Calculated properties

1. ReTc3 in P-6m2: derived from our DFT code (r²SCAN) and from Eliashberg theory (on PBEsol's linear response) μ₀H_c(0 K) 67 mT
2. LuBe₅ in P6/mmm, #191: derived from our DFT code (r²SCAN) and from Eliashberg theory (on PBEsol's linear response) μ₀H_c(0 K) 2 mT
3. Rh₃HgInS₂ in R3̄m, #166: derived from ABINIT (r²SCAN) and from Eliashberg theory (on PBEsol's linear response) μ₀H_c(0 K) 3 mT
4. ZrRuAs in P6̄2m, #189: derived from our DFT code (r²SCAN) and from Eliashberg theory (on PBEsol's linear response) μ₀H_c(0 K) 278 mT